Computed values

With r2SCAN, we obtain for Ir₄CoV₄ (I4/mmm, #139) an energy above hull of 122 meV/atom, a cohesive energy of 6.18 eV/atom, a states at Fermi level of 0.72 per eV per atom, an unenhanced Sommerfeld coefficient of 15.30 mJ/(mol K²), a density of 14.26 g/cm³ and a formation energy with spin-orbit coupling of -0.419 eV/atom. With PBEsol+DMFT, we obtain for B2 RuTa (Pm3̄m, #221) (at 1.5 gigapascals) an electronic heat capacity coefficient γ of 9.594 mJ/(mol K²). Calculations on Ga₂CuPt₄Y (R3̄m, #166) with r2SCAN yield an energy above hull of 84 meV/atom, a cohesive energy of 5.32 eV/atom, a states at Fermi level of 0.35 per eV per atom, an unenhanced Sommerfeld coefficient of 6.56 mJ/(mol K²), a density of 13.4 g/cm³ and a formation energy with spin-orbit coupling of -0.735 eV/atom. Calculations on CrFeCoO₄ (Imma, #74) with r²SCAN+U yield a vibrational entropy (50 K) of 3.5 J/(mol K), a vibrational entropy (100 K) of 19.6 J/(mol K), a vibrational entropy (200 K) of 68.6 J/(mol K), a vibrational entropy (298 K) of 114.8 J/(mol K), a vibrational entropy (600 K) of 219.1 J/(mol K) and a vibrational entropy (1000 K) of 303.8 J/(mol K). Calculations on In₂BaSe₂S₂ (Cccm, #66) with r²SCAN+rVV10 yield a vibrational entropy (50 K) of 44.8 J/(mol K), a vibrational entropy (100 K) of 109.2 J/(mol K), a vibrational entropy (200 K) of 205.8 J/(mol K), a vibrational entropy (298 K) of 269.5 J/(mol K), a vibrational entropy (600 K) of 387.8 J/(mol K) and a vibrational entropy (1000 K) of 476.7 J/(mol K). With r2SCAN, we obtain for Y3Ir4P4 (Immm) an energy above hull of 18 meV/atom, a cohesive energy of 6.22 eV/atom, a states at Fermi level of 0.27 per eV per atom, an unenhanced Sommerfeld coefficient of 6.9 mJ/(mol K²), a density of 10.17 g/cm³ and a formation energy with spin-orbit coupling of -1.258 eV/atom. Calculations on CeY2Cu2Al7 (R-3m) with r2SCAN yield an energy above hull of 0.0 meV/atom, a cohesive energy of 4.30 eV/atom, a states at Fermi level of 0.47 per eV per atom, an unenhanced Sommerfeld coefficient of 13.3 mJ/(mol K²) and a density of 4.70 g/cm³. With PBEsol+DMFT, we obtain for MoZrSe₃Te (P3m1, #156) (-1% biaxial strain parallel to (0001)) an electronic heat capacity coefficient γ of 5.412 mJ/(mol K²). Calculations on Pd₁₄CrAs (Amm2, #38) with r2SCAN yield an energy above hull of 63 meV/atom, a cohesive energy of 4.07 eV/atom, a states at Fermi level of 1.14 per eV per atom, an unenhanced Sommerfeld coefficient of 43.2 mJ/(mol K²) and a density of 11.23 g/cm³. With PBEsol, we obtain for CdSiN₂ (I4̄2d, #122) a lowest optical phonon at the zone centre (negative if imaginary) of 124.9 cm⁻¹, a mean linear thermal expansion coefficient at 300 K of 3.967 10⁻⁶/K, a mean Grüneisen parameter at 300 K of 0.948, a heat capacity at constant pressure at 300 K of 67.08 J/(mol K) and an entropy at 298.15 K of 67.32 J/(mol K). Calculations on Bi₄Zn₂Ba₃ (C2/m, #12) with r²SCAN+rVV10 yield an energy above hull of 78 meV/atom, a cohesive energy of 2.97 eV/atom, a states at Fermi level of 0.44 per eV per atom, an unenhanced Sommerfeld coefficient of 9.27 mJ/(mol K²), a density of 7.52 g/cm³ and a formation energy with spin-orbit coupling of -0.725 eV/atom. Calculations on Zn₄Au₃PdCa₂ (P4̄m2, #115) with r2SCAN yield an energy above hull of 39 meV/atom, a cohesive energy of 3.00 eV/atom, a states at Fermi level of 0.39 per eV per atom, an unenhanced Sommerfeld coefficient of 9.2 mJ/(mol K²), a density of 8.92 g/cm³ and a formation energy with spin-orbit coupling of -0.571 eV/atom. With r2SCAN, we obtain for Ti₂FeCaN₄ (Cmcm, #63) an energy above hull of 56 meV/atom, a cohesive energy of 5.70 eV/atom, a states at Fermi level of 0.31 per eV per atom, an unenhanced Sommerfeld coefficient of 5.76 mJ/(mol K²) and a density of 4.72 g/cm³. With PBEsol+DMFT, we obtain for Co2HfGe2 (I4/mmm) an electronic heat capacity coefficient γ of 9.955 mJ/(mol K²). Calculations on BTaO₄ (I4₁/amd, #141) with PBEsol yield a lowest optical phonon at the zone centre (negative if imaginary) of 152.7 cm⁻¹, a mean linear thermal expansion coefficient at 300 K of 2.846 10⁻⁶/K, a thermal expansion coefficient across the c axis at 300 K of 2.837 10⁻⁶/K, a thermal expansion coefficient along the c axis at 300 K of 2.865 10⁻⁶/K, a mean Grüneisen parameter at 300 K of 0.876 and a heat capacity at constant pressure at 300 K of 90.18 J/(mol K). Calculations on the (001) surface of YNi4P2 (P42/mnm) (5.3 Å film) with PBEsol+DMFT yield an electronic heat capacity coefficient γ of 22.638 mJ/(mol K²).